DFT-r2SCAN predicts that Sc2TiAl (space group Pbcm, No. 57) has a ρ of 3.38 g/cc, an energy above the lowest-energy combination of other phases of 23 meV atom⁻¹, a cohesive energy E_c of 4.36 eV per atom and a Fermi-level density of states of 0.62 per eV per atom.
r2SCAN+rVV10 gives glassy Si-Ge-O (cation ratio Si:Ge = 87:13) (remark: a learned potential made the glass) a mass density of 2.443 g/cc, a Young modulus of 62.138 GPa, an average cation coordination number of 4.005, an average bond length of 1.636 angstrom and a formation energy per atom (E_form) of -2.805 eV per atom.
DFT-r2SCAN gives MnGa3 (space group P42/mnm, No. 136) a ρ of 6.61 g/cc, an energy above the lowest-energy combination of other phases of 66 meV atom⁻¹, a cohesive energy E_c of 3.03 eV per atom and a Fermi-level density of states of 0.14 per eV per atom.
r2SCAN+rVV10 predicts that Ag2SnTeS2 (space group Pna21, No. 33) (NM calculation) has a ρ of 5.56 g/cc and a cohesive energy E_c of 3.31 eV per atom.
DFT-r2SCAN predicts that SrSc3O5 (space group Cmcm) has a ρ of 4.53 g/cc, an energy above the lowest-energy combination of other phases of 41 meV atom⁻¹, a cohesive energy E_c of 6.64 eV per atom and a Fermi-level density of states of 0.23 per eV per atom.
DFT-r2SCAN gives Y8O11 (space group P212121) (no spin) a ρ of 4.91 g/cc and a cohesive energy E_c of 7.09 eV per atom.
DFT-HSE06 gives MgSbS2Cl (space group C2/m, No. 12) a ρ of 3.533 g/cc, a nearest-neighbor distance averaged over all atoms of 2.498 angstrom, a lattice parameter a of 12.65 angstrom, a b of 3.758 angstrom, a c of 9.711 angstrom and a conventional-cell β of 89.89 degrees.
r2SCAN+rVV10 gives RhBi3Te (space group P21/m, No. 11) a ρ of 9.82 g/cc.
r2SCAN+rVV10 gives MgSc2TaS6 (space group Imma, No. 74) a ρ of 3.84 g/cc, an energy above the lowest-energy combination of other phases of 45 meV atom⁻¹ and a cohesive energy E_c of 5.47 eV per atom.
DFT-r2SCAN gives germanium (Ge) (space group I4/mmm, No. 139) a ρ of 4.98 g/cc, a cohesive energy E_c of 3.78 eV per atom and a Fermi-level density of states of 0.014 per eV per atom. As measured, Ge (diamond type, Fd-3m) has a density of 5.35 g/cm³. As measured, Ge (diamond, Fd-3m) has a cohesive energy of 3.88 eV per atom (0 K).
DFT-r2SCAN predicts that CeRuB4 (space group P4/mmm, No. 123) has a ρ of 7.07 g/cc, a cohesive energy E_c of 6.40 eV per atom and a Fermi-level density of states of 0.439 per eV per atom.
r2SCAN+rVV10 predicts that glassy Te-Ge-P-Si (26 at.% Ge, 14 at.% P and 7 at.% Si, balance Te) (remark: a learned potential made the glass) has a mass density of 4.936 g/cc, a Young modulus of 24.853 GPa, an average coordination number of 2.843, an average bond length of 2.591 angstrom and a formation energy per atom (E_form) of 0.057 eV per atom.
DFT-r2SCAN predicts that Cr2Si (space group I4/mmm, No. 139) has a ρ of 6.24 g/cc, an energy above the lowest-energy combination of other phases of 130 meV atom⁻¹, a cohesive energy E_c of 3.95 eV per atom and a Fermi-level density of states of 1.03 per eV per atom.
DFT-r2SCAN gives Cr2IrB6 (space group Cmcm) a ρ of 8.00 g/cc, an energy above the lowest-energy combination of other phases of 13 meV atom⁻¹, a cohesive energy E_c of 5.99 eV per atom and a Fermi-level density of states of 0.23 per eV per atom.
DFT-r2SCAN gives NiSi3P4 (space group I-42m, No. 121) a ρ of 3.20 g/cc, an energy above the lowest-energy combination of other phases of -14 meV atom⁻¹ and a cohesive energy E_c of 4.32 eV per atom.
DFT-r2SCAN predicts that Ti5Cr (space group P-62m, No. 189) has a ρ of 4.756 g/cc, a nearest-neighbor distance averaged over all atoms of 2.852 angstrom, a lattice parameter a of 5.034 angstrom, a c of 4.636 angstrom and an average distance d_avg from Cr to the 12 nearest atoms of 2.874 angstrom.
r2SCAN+rVV10 gives Li3Zn4GaAl2Si10S10 (space group Cm) a ρ of 2.82 g/cc, an energy above the lowest-energy combination of other phases of 23 meV atom⁻¹ and a cohesive energy E_c of 4.16 eV per atom.
r2SCAN+U gives Na9Cu7O8 (space group Amm2, No. 38) a ρ of 3.51 g/cc and an energy above the lowest-energy combination of other phases of 12 meV atom⁻¹.
DFT-r2SCAN predicts that a-Fe-B-Si-Nb-Cu (14 at.% B, 4 at.% Si, 2 at.% Nb and 1 at.% Cu, balance Fe) (remark: a learned potential made the glass) has a mass density of 7.35 g/cc.
DFT-r2SCAN predicts that LiCo3Ga4 (space group Pmmm, No. 47) has a ρ of 7.92 g/cc, an energy above the lowest-energy combination of other phases of 57 meV atom⁻¹, a cohesive energy E_c of 3.57 eV per atom and a Fermi-level density of states of 0.34 per eV per atom.
r2SCAN+U predicts that Mn2P4O13 (space group C2221, No. 20) has a ρ of 3.27 g/cc.
DFT-r2SCAN predicts that EuTi2Sb2O (space group P4/mmm, No. 123) has a ρ of 6.51 g/cc, an energy above the lowest-energy combination of other phases of 12 meV atom⁻¹, a cohesive energy E_c of 4.75 eV per atom and a Fermi-level density of states of 0.52 per eV per atom.
DFT-r2SCAN gives LaYSi2O7 (space group C2, No. 5) a ρ of 4.350 g/cc, a nearest-neighbor distance averaged over all atoms of 1.753 angstrom, a lattice parameter a of 7.096 angstrom, a b of 9.163 angstrom, a c of 4.734 angstrom and a conventional-cell β of 100.8 degrees.
DFT-r2SCAN gives magnesia (MgO) (space group P42/mnm, No. 136) a ρ of 2.722 g/cc, a nearest-neighbor distance averaged over all atoms of 1.948 angstrom, a lattice parameter a of 5.490 angstrom, a c of 3.262 angstrom and an average Mg-site bond length (4 nearest neighbors) of 1.970 angstrom. When MgO (periclase, Fm-3m) is measured, the density is 3.58 g/cm³ (298 K).